Computed values

We ran rVV10 on Hf<sub>2</sub>NbTe<sub>6</sub> in #12 and found that its unit cell volume is 553.5 Å³, its number of formula units Z is 2 and its volume per atom is 30.75 Å³.
We ran DFT (r2SCAN) on Li2BaSe2 in I4/mmm and found that its unit cell volume is 231.1 Å³ and its number of formula units Z is 2.
We ran hybrid DFT (HSE06) on NiZnC<sub>6</sub>N<sub>6</sub> in #225 and found that its conventional cell volume (Z = 4) is 1094 Å³.
When Li<sub>2</sub>SrRuSi in #129 is calculated with DFT (r2SCAN), the unit cell volume is 461.8 Å³ and the number of atoms in the cell is 20.
We ran GFN1-xTB (tight binding) on SnGe<sub>7</sub> in #121 and found that its volume of the conventional unit cell is 401.7 Å³ and its number of formula units Z is 2.
When Zr<sub>2</sub>NbB<sub>4</sub> in #71 is calculated with DFT (PBEsol), the cell volume is 158.4 Å³ and the number of formula units Z is 2.
We ran vdW-DF-cx on W<sub>2</sub>CrMoO<sub>12</sub> in #44 and found that its unit cell volume (Z = 2) is 442.0 Å³ and its volume per atom is 13.81 Å³.
We ran DFT (PBEsol) on SrAl<sub>2</sub>PtPb in #107 and found that its unit cell volume is 225.8 Å³ and its number of formula units Z is 2.
When gamma-copper monoiodide is calculated with DFT (PBE), the unit-cell volume is 223.7 Å³ and the number of formula units Z is 4.
We ran DFT (LDA) on BaMgPd2Zn2 in P-3m1 and found that its unit cell volume is 120.6 Å³, its number of atoms in the cell is 6 and its volume per atom is 20.10 Å³.
We ran DFT (r2SCAN) on Ta<sub>2</sub>Ru<sub>3</sub>Te in #139 and found that its unit cell volume (Z = 4) is 478.1 Å³.
We ran DFT (PBE) on fluorite-type barium dichloride and found that its cell volume V is 402.8 Å³, its number of atoms in the cell is 12 and its volume per atom is 33.56 Å³.
When zinc-blende cadmium monosulfide is calculated with DFT (r2SCAN), the unit cell volume is 203.1 Å³ and the number of formula units Z is 4.
We ran DFT (PBEsol) on 3R-copper aluminum dioxide and found that its unit-cell volume (hexagonal axes) is 119.1 Å³ and its number of atoms in the cell is 12.
When perovskite-type rubidium niobate in #38 is calculated with PW91, the unit cell volume is 141.1 Å³, the number of atoms in the cell is 10 and the volume per atom is 14.11 Å³.
When Sn8Te7Se in R3m is calculated with r2SCAN+rVV10, the unit cell volume (hexagonal axes) is 1510 Å³ and the number of atoms in the cell is 48.